PET-OMat-S (machine-learned potential) gives MgFeO2 (R-3m) a cell volume V (hexagonal axes) of 121.4 Å³ and a number of formula units Z of 3.

r2SCAN meta-GGA gives Ag6Cd3Sb4Se9S3 (R3) a cell volume (hexagonal axes, 75 atoms) of 2062 Å³ and a volume per atom of 27.50 Å³.

DFT-LDA predicts that rocksalt germanium telluride has a unit cell volume of 203.6 Å³ and a number of formula units Z of 4.

r2SCAN+D3(BJ) predicts that Na2CN2 (disodium cyanamide) (C2/m) has a unit cell volume of 124.7 Å³ and a number of atoms in the cell of 10.

DFT (PBEsol) predicts that MgGeO3 (Cm) has a conventional cell volume of 217.6 Å³, a number of atoms in the cell of 20 and a volume per atom of 10.88 Å³.

r2SCAN meta-GGA gives RuPt4 (P4/nmm) a unit cell volume (Z = 2) of 149.3 Å³.

r2SCAN meta-GGA gives Ba2Nb2O7 (C2/m) a unit cell volume (Z = 2) of 449.0 Å³.

PET-OMAD-S (machine-learned potential) gives Ta3Mg (Pm-3n) a unit cell volume (8 atoms) of 142.1 Å³.

r2SCAN meta-GGA gives LiTlSe2 (I-42d) a cell volume (Z = 4) of 436.7 Å³.

DFT-LDA gives BSi2P (I-42d) a cell volume of 236.0 Å³, a number of atoms in the cell of 16 and a volume per atom of 14.75 Å³.

rVV10 predicts that AlGa3Te10 (P1) (remark: doubtful: it relaxed to a cell whose proportions differ from the given one's by over 8%) has a unit cell volume of 462.3 Å³ and a number of formula units Z of 1.

r2SCAN meta-GGA gives huanzalaite (magnesium tungstate) a volume of the unit cell of 131.1 Å³, a number of atoms in the cell of 12 and a volume per atom of 10.93 Å³.

r2SCAN meta-GGA predicts that SrGeSi3O9 (P-6c2) has a cell volume V of 348.6 Å³ and a number of atoms in the cell of 28.

SevenNet-0 (machine-learned potential) gives LiInGe2O6 (R3) a unit-cell volume (hexagonal axes) of 306.3 Å³ and a number of atoms in the cell of 30.

EAM (force field) predicts that WPt2Cu (P4/mmm) has a unit-cell volume (Z = 1) of 58.91 Å³.

HSE06 hybrid DFT gives CuInSnTe3Se (P1) a conventional cell volume of 222.5 Å³, a number of atoms in the cell of 7 and a volume per atom of 31.79 Å³.

r2SCAN meta-GGA predicts that Cs2(AsF6)F2 (C2/m) has a unit cell volume (Z = 2) of 490.6 Å³ and a volume per atom of 22.30 Å³.

PET-OMat-S (machine-learned potential) gives CrPb2 (P6422) a cell volume V of 236.9 Å³, a number of formula units Z of 3 and a volume per atom of 26.32 Å³.

r2SCAN+U predicts that KCrCl2 (I4/mcm) has a volume of the conventional unit cell (Z = 4) of 388.0 Å³.

DFT (PBEsol) predicts that La2IrIn8 (P4/mmm) has a cell volume V (11 atoms) of 269.2 Å³ and a volume per atom of 24.47 Å³.

DFT (PBEsol) gives Ba6IrO2 (C2/m) a unit-cell volume of 756.5 Å³, a number of formula units Z of 2 and a volume per atom of 42.03 Å³.

r2SCAN meta-GGA predicts that MoFe14Al (Cmmm) has a unit-cell volume of 385.9 Å³ and a number of atoms in the cell of 32.

DFT-LDA gives Ti (titanium) (P6/mmm) a cell volume of 47.57 Å³ and a number of atoms in the cell of 3.

GFN1-xTB (tight binding) gives Ga2AlAs3 (P3m1) a conventional cell volume of 278.5 Å³ and a number of atoms in the cell of 12.